Pb3Gd5 [P6_3/mcm]
functional: r²SCAN
6p orbital population per Pb atom (occupied states): 3.1
EF-referenced center of mass of the occupied Pb 6p partial DOS: -1.73 eV

Sr5Pu3O12 [Amm2]
functional: r2SCAN+U
6d orbital population per Pu atom (occupied states): 1.5
centroid of the occupied Pu 6d PDOS (E_VBM = 0): -4.35 eV
5f orbital population per Pu atom (occupied states): 4.7
centroid of the occupied Pu 5f PDOS (E_VBM = 0): -2.47 eV
2p orbital population per O atom (occupied states): 4.9
centroid of the occupied O 2p PDOS (E_VBM = 0): -3.49 eV

C11H12N2O [P2_1]
functional: r2SCAN+rVV10
2p orbital population per C atom (occupied states): 2.8
centroid of the occupied C 2p PDOS (E_VBM = 0): -4.93 eV
1s orbital population per H atom (occupied states): 0.7
centroid of the occupied H 1s PDOS (E_VBM = 0): -5.50 eV
2p orbital population per O atom (occupied states): 4.6
centroid of the occupied O 2p PDOS (E_VBM = 0): -3.35 eV

Ti2CaO5 [Cmcm]
functional: r²SCAN
3d orbital population per Ti atom (occupied states): 2.0
centroid of the occupied Ti 3d PDOS (E_VBM = 0): -2.83 eV
2p orbital population per O atom (occupied states): 5.0
centroid of the occupied O 2p PDOS (E_VBM = 0): -1.99 eV

Ba3Rh2Hg2 [C2/m]
functional: r²SCAN
5p orbital population per Ba atom (occupied states): 6.0
EF-referenced center of mass of the occupied Ba 5p partial DOS: -13.93 eV
4d orbital population per Rh atom (occupied states): 8.7
EF-referenced center of mass of the occupied Rh 4d partial DOS: -1.96 eV
5d orbital population per Hg atom (occupied states): 10
EF-referenced center of mass of the occupied Hg 5d partial DOS: -7.59 eV

Sn4RhSr [Cmcm]
functional: r²SCAN
4d orbital population per Rh atom (occupied states): 8.5
EF-referenced center of mass of the occupied Rh 4d partial DOS: -2.76 eV
5s orbital population per Sn atom (occupied states): 1.6
EF-referenced center of mass of the occupied Sn 5s partial DOS: -7.31 eV
5p orbital population per Sn atom (occupied states): 2.7
EF-referenced center of mass of the occupied Sn 5p partial DOS: -3.17 eV

LaCF [C2/m]
functional: r²SCAN
2p orbital population per F atom (occupied states): 5.5
EF-referenced center of mass of the occupied F 2p partial DOS: -7.42 eV

OsRb4O4 [I4/m]
functional: r²SCAN
4p orbital population per Rb atom (occupied states): 5.9
centroid of the occupied Rb 4p PDOS (E_VBM = 0): -11.73 eV
5d orbital population per Os atom (occupied states): 5.7
centroid of the occupied Os 5d PDOS (E_VBM = 0): -3.54 eV
2p orbital population per O atom (occupied states): 5.1
centroid of the occupied O 2p PDOS (E_VBM = 0): -3.32 eV